Computed values

| Crystal | Space group | Functional | Result |
|---|---|---|---|
| monoclinic MnNi2Pt6 | C2/m | r2SCAN | quadrupole coupling size (Ni) 18.6 MHz; highest NQR line (Ni) 9.37 MHz |
| Ba2MgAg4Al3 | P-4m2 | r2SCAN | quadrupole coupling size (Mg) 8.03 MHz; highest NQR line (Mg) 2.41 MHz |
| rhombohedral Li2SrCaI6 | R3 | r2SCAN+rVV10 | quadrupole coupling size (Ca) 0.243 MHz; highest NQR line (Ca) 0.052 MHz |
| hexagonal LiTlIBr | P63mc | r2SCAN+rVV10 | quadrupole coupling size (Br) 32.4 MHz; highest NQR line (Br) 16.2 MHz |
| orthorhombic BaSrPdSi3 | Fmmm | r2SCAN | quadrupole coupling size (Sr) 28.6 MHz; highest NQR line (Sr) 4.77 MHz; field gradient Vzz (Pd) 14.2 ×10²¹ V/m²; field gradient's asymmetry (Pd) 0.14; quadrupole coupling size (Pd) 227 MHz; highest NQR line (Pd) 67.9 MHz |
| tetragonal CrNi14Ga | P4/mmm | r2SCAN | quadrupole coupling size (Ga) 0.378 MHz; highest NQR line (Ga) 0.189 MHz |
| orthorhombic SrSbO2I | Cmcm | r2SCAN | quadrupole coupling size (Sb) 337 MHz; highest NQR line (Sb) 99.8 MHz; field gradient Vzz (O) 6.10 ×10²¹ V/m²; field gradient's asymmetry (O) 0.74; quadrupole coupling size (O) 3.78 MHz; highest NQR line (O) 1.04 MHz |
| tetragonal LiCa2CuN2 | P42/mnm | r2SCAN | quadrupole coupling size (Ca) 2.43 MHz; highest NQR line (Ca) 0.521 MHz; field gradient Vzz (Cu) -13.4 ×10²¹ V/m²; field gradient's asymmetry (Cu) 0.19; quadrupole coupling size (Cu) 71.5 MHz; highest NQR line (Cu) 35.9 MHz |
| tetragonal EuCu2SiS4 | I-42m | r2SCAN | quadrupole coupling size (Cu) 27.9 MHz; highest NQR line (Cu) 14.0 MHz; field gradient Vzz (Si) 0.24 ×10²¹ V/m²; field gradient's asymmetry (Si) 0.00; field gradient Vzz (S) 8.70 ×10²¹ V/m²; field gradient's asymmetry (S) 0.83 |
| Ba2SrBiO6 | P21/c | r2SCAN | quadrupole coupling size (Sr) 13.9 MHz; highest NQR line (Sr) 2.22 MHz; field gradient Vzz (Bi) -5.65 ×10²¹ V/m²; field gradient's asymmetry (Bi) 0.60; quadrupole coupling size (Bi) 57.6 MHz; highest NQR line (Bi) 9.32 MHz |
| tetragonal CaZn4Ge3 | P4/mmm | r2SCAN | quadrupole coupling size (Zn) 3.36 MHz; highest NQR line (Zn) 0.891 MHz |
| triclinic ZnRe2O8·4H2O | P-1 | r2SCAN+rVV10 | quadrupole coupling size (Re) 186 MHz; highest NQR line (Re) 51.6 MHz |
| orthorhombic KIn(TeO3)2 | Pnma | r2SCAN | quadrupole coupling size (In) 32.2 MHz; highest NQR line (In) 4.99 MHz |
| SrRuSbO6 | P312 | r2SCAN | quadrupole coupling size (Ru) 19.9 MHz; highest NQR line (Ru) 5.92 MHz; field gradient Vzz (Sb) 4.40 ×10²¹ V/m²; field gradient's asymmetry (Sb) 0.07; quadrupole coupling size (Sb) 57.8 MHz; highest NQR line (Sb) 17.3 MHz |
| monoclinic Ni7In2GaAs2 | C2/m | r2SCAN | quadrupole coupling size (Ga) 4.55 MHz; highest NQR line (Ga) 2.28 MHz; field gradient Vzz (As) -6.25 ×10²¹ V/m²; field gradient's asymmetry (As) 0.02; quadrupole coupling size (As) 47.0 MHz; highest NQR line (As) 23.5 MHz |
| orthorhombic BaAu10Sb | Pmmm | r2SCAN | quadrupole coupling size (Sb) 211 MHz; highest NQR line (Sb) 61.7 MHz |
| orthorhombic copper strontium tin selenide | I222 | r2SCAN+rVV10 | quadrupole coupling size (Cu) 41.2 MHz; highest NQR line (Cu) 20.7 MHz; field gradient Vzz (Sn) 0.43 ×10²¹ V/m²; field gradient's asymmetry (Sn) 0.30; field gradient Vzz (Se) 26.6 ×10²¹ V/m²; field gradient's asymmetry (Se) 0.52 |
| orthorhombic CsNaTiSe3 | Cmcm | r2SCAN+rVV10 | quadrupole coupling size (Na) 0.899 MHz; highest NQR line (Na) 0.484 MHz; field gradient Vzz (Ti) 0.79 ×10²¹ V/m²; field gradient's asymmetry (Ti) 0.65; quadrupole coupling size (Ti) 4.73 MHz; highest NQR line (Ti) 0.970 MHz |
| orthorhombic CrCm2SbO7 | Imma | r2SCAN+U | quadrupole coupling size (Sb) 156 MHz; highest NQR line (Sb) 46.2 MHz |
| BaBi2Ta2O9 | I4/mmm | r2SCAN | quadrupole coupling size (Bi) 194 MHz; highest NQR line (Bi) 32.4 MHz; field gradient Vzz (Ta) 2.24 ×10²¹ V/m²; field gradient's asymmetry (Ta) 0.00; quadrupole coupling size (Ta) 172 MHz; highest NQR line (Ta) 36.8 MHz |
| Rb2NbF7 | C2/c | r2SCAN | quadrupole coupling size (Nb) 57.0 MHz; highest NQR line (Nb) 8.70 MHz |
| Ga-1212 (Sr2PrCu2GaO7) | - | r2SCAN+U | quadrupole coupling size (Cu) 62.0 MHz; highest NQR line (Cu) 31.0 MHz; field gradient Vzz (Ga) -9.10 ×10²¹ V/m²; field gradient's asymmetry (Ga) 0.11; quadrupole coupling size (Ga) 37.6 MHz; highest NQR line (Ga) 18.8 MHz |
| CaY2Sc | R3m | r2SCAN | quadrupole coupling size (Sc) 2.76 MHz; highest NQR line (Sc) 0.591 MHz |
| orthorhombic BaSrAu2 | Amm2 | r2SCAN | quadrupole coupling size (Sr) 14.7 MHz; highest NQR line (Sr) 2.44 MHz |